{"formula": "AlNb4", "sg": "I4/m", "case": "on the lattice of AlW4", "xc": "PBEsol+DMFT", "Sommerfeld coefficient γ [mJ/(mol K²)]": 12.250}
{"formula": "ordered Hf0.5Zr0.5Cr2", "sg": "F-43m", "xc": "PBEsol+DMFT", "Sommerfeld coefficient γ [mJ/(mol K²)]": 4.974}
{"formula": "TiNiCo4", "sg": "F-43m", "xc": "PBEsol+DMFT", "Sommerfeld coefficient γ [mJ/(mol K²)]": 80.10}
{"formula": "Sc2TaCo", "sg": "Imm2", "case": "+1% biaxial strain in the (010) plane", "xc": "PBEsol+DMFT", "Sommerfeld coefficient γ [mJ/(mol K²)]": 9.224}
{"formula": "NiRh3Co4", "sg": "P4mm", "xc": "PBEsol+DMFT", "Sommerfeld coefficient γ [mJ/(mol K²)]": 93.20}
{"formula": "Ta3Ni4", "sg": "I4/mmm", "xc": "PBEsol+DMFT", "Sommerfeld coefficient γ [mJ/(mol K²)]": 9.464}
{"formula": "Fe5Ir7", "sg": "Cmmm", "xc": "PBEsol+DMFT", "remark": "not the ground state", "Sommerfeld coefficient γ [mJ/(mol K²)]": 115.42}
{"formula": "L12 TiNi3", "sg": "Pm-3m", "xc": "PBEsol+DMFT", "Sommerfeld coefficient γ [mJ/(mol K²)]": 3.544}
{"formula": "Ti4Fe5Ga", "sg": "P4/mmm", "xc": "PBEsol+DMFT", "Sommerfeld coefficient γ [mJ/(mol K²)]": 9.61}
{"formula": "ScRh5Sb", "sg": "P4/mmm", "xc": "PBEsol+DMFT", "Sommerfeld coefficient γ [mJ/(mol K²)]": 19.740}
{"formula": "PdGaO2", "sg": "P63/mmc", "xc": "PBEsol+DMFT", "Sommerfeld coefficient γ [mJ/(mol K²)]": 1.544}
{"formula": "(101)-oriented NbRh surface", "sg": "P4/mmm", "case": "4.6 Å film", "xc": "PBEsol+DMFT", "remark": "doubtful: the cells may differ in a second way, such as a distortion that only some of them made, so their differences needn't come from the stated change", "Sommerfeld coefficient γ [mJ/(mol K²)]": 8.638}
{"formula": "(010)-oriented Ta2NbW3 surface", "sg": "Cmmm", "case": "6.8 Å film", "xc": "PBEsol+DMFT", "Sommerfeld coefficient γ [mJ/(mol K²)]": 13.140}
{"formula": "WCo2Pt", "sg": "I-4m2", "xc": "PBEsol+DMFT", "Sommerfeld coefficient γ [mJ/(mol K²)]": 20.736}
{"formula": "VS2", "sg": "P42/mnm", "xc": "PBEsol+DMFT", "Sommerfeld coefficient γ [mJ/(mol K²)]": 9.279}
{"formula": "(110)-oriented Heusler MgNi2In surface", "sg": "Fm-3m", "case": "4.3 Å film", "xc": "PBEsol+DMFT", "Sommerfeld coefficient γ [mJ/(mol K²)]": 7.680}
{"formula": "Co10FeCu", "sg": "Cm", "xc": "PBEsol+DMFT", "Sommerfeld coefficient γ [mJ/(mol K²)]": 153.5}
{"formula": "TaFeNiAl", "sg": "F-43m", "xc": "PBEsol+DMFT", "Sommerfeld coefficient γ [mJ/(mol K²)]": 12.752}
{"formula": "FeCuSi", "sg": "Cmcm", "xc": "PBEsol+DMFT", "Sommerfeld coefficient γ [mJ/(mol K²)]": 13.407}
{"formula": "Nb2Co7", "sg": "C2/m", "case": "at 15 GPa", "xc": "PBEsol+DMFT", "Sommerfeld coefficient γ [mJ/(mol K²)]": 48.375}
{"formula": "Fe2WCSn", "sg": "P4/mmm", "xc": "PBEsol+DMFT", "Sommerfeld coefficient γ [mJ/(mol K²)]": 104.55}
{"formula": "Mg2CoPtCu4", "sg": "I4/mmm", "xc": "PBEsol+DMFT", "remark": "not the ground state", "Sommerfeld coefficient γ [mJ/(mol K²)]": 42.504}
{"formula": "FeAs4", "sg": "C2/m", "case": "(001) surface, 13.9 Å film", "xc": "PBEsol+DMFT", "Sommerfeld coefficient γ [mJ/(mol K²)]": 5.340}
{"formula": "TaTiGe2Si2", "sg": "C2", "case": "on the lattice of ZrTiGe2Si2", "xc": "PBEsol+DMFT", "Sommerfeld coefficient γ [mJ/(mol K²)]": 5.274}
{"formula": "VRuIrGa", "sg": "F-43m", "case": "at 1.5 GPa", "xc": "PBEsol+DMFT", "Sommerfeld coefficient γ [mJ/(mol K²)]": 19.576}
{"formula": "Fe3Co4Pt3", "sg": "P3m1", "xc": "PBEsol+DMFT", "Sommerfeld coefficient γ [mJ/(mol K²)]": 189.6}
{"formula": "Pd2TeSe6", "sg": "P-31m", "xc": "PBEsol+DMFT", "Sommerfeld coefficient γ [mJ/(mol K²)]": 11.313}
{"formula": "Ti5W4Al", "sg": "P4/mmm", "xc": "PBEsol+DMFT", "Sommerfeld coefficient γ [mJ/(mol K²)]": 33.34}
{"formula": "VSi2C3", "sg": "Cm", "xc": "PBEsol+DMFT", "Sommerfeld coefficient γ [mJ/(mol K²)]": 13.020}
{"formula": "ZrTaFeAl3", "sg": "R3m", "xc": "PBEsol+DMFT", "Sommerfeld coefficient γ [mJ/(mol K²)]": 24.942}
{"formula": "Ta2NiAs", "sg": "P21/m", "case": "+2% biaxial strain in the (100) plane", "xc": "PBEsol+DMFT", "Sommerfeld coefficient γ [mJ/(mol K²)]": 5.428}
{"formula": "Hf2CoAl3", "sg": "Cmmm", "xc": "PBEsol+DMFT", "Sommerfeld coefficient γ [mJ/(mol K²)]": 14.334}